Calculated properties

Ca2TaPt3Ge4 in P-4m2; DFT (r2SCAN); E_above_hull 59 meV per atom; atomization energy per atom 5.20 eV/atom; density of states at the Fermi level 0.36 per eV per atom; γ$_{bare}$ 8.6 mJ/(mol K²); ρ 9.90 g cm⁻³; energy of formation including the spin-orbit interaction -0.723 eV/atom
Y$_4$Cu$_3$Zn in Pmmm; DFT (r2SCAN); E_above_hull 18 meV per atom; atomization energy per atom 3.96 eV/atom; density of states at the Fermi level 0.55 per eV per atom; γ$_{bare}$ 10.40 mJ/(mol K²); ρ 5.99 g cm⁻³
La2Pt4InGe3 in P-4m2; DFT (r2SCAN); E_above_hull 25 meV per atom; atomization energy per atom 5.46 eV/atom; density of states at the Fermi level 0.52 per eV per atom; γ$_{bare}$ 12.3 mJ/(mol K²); ρ 11.42 g cm⁻³; energy of formation including the spin-orbit interaction -0.975 eV/atom
Ca$_2$Rh$_5$ZnP$_2$ in P4/mbm; DFT (r2SCAN); E_above_hull 3 meV per atom; atomization energy per atom 4.79 eV/atom; density of states at the Fermi level 0.26 per eV per atom; γ$_{bare}$ 6.1 mJ/(mol K²); ρ 7.70 g cm⁻³
manganese metal (Mn) in Im$\bar{3}$m; DFT (r2SCAN); E_above_hull 0.0 meV per atom; atomization energy per atom 3.23 eV/atom; density of states at the Fermi level 0.71 per eV per atom; γ$_{bare}$ 1.67 mJ/(mol K²); ρ 6.11 g cm⁻³ [lab value: density 6.24 g/cm³ (δ, high-temperature phase, first solid formed on freezing); Mn (I-43m): cohesive energy 279 kJ/mol, Sommerfeld coefficient 14 mJ/(mol K²) (low-temperature calorimetry)]
Ba$_2$Au$_7$Ga$_{12}$ in P$\bar{3}$; DFT (r2SCAN); E_above_hull 37 meV per atom; atomization energy per atom 3.34 eV/atom; density of states at the Fermi level 0.37 per eV per atom; γ$_{bare}$ 18.3 mJ/(mol K²); ρ 9.74 g cm⁻³; energy of formation including the spin-orbit interaction -0.397 eV/atom
La$_3$CuAl$_3$ in C2/m; DFT (r2SCAN); E_above_hull 57 meV per atom; atomization energy per atom 4.16 eV/atom; density of states at the Fermi level 0.65 per eV per atom; γ$_{bare}$ 10.71 mJ/(mol K²); ρ 5.38 g cm⁻³
BaRu$_2$Ga$_2$B in P4/mmm; DFT (r2SCAN); E_above_hull 0.0 meV per atom; atomization energy per atom 4.89 eV/atom; density of states at the Fermi level 0.46 per eV per atom; γ$_{bare}$ 6.48 mJ/(mol K²); ρ 7.47 g cm⁻³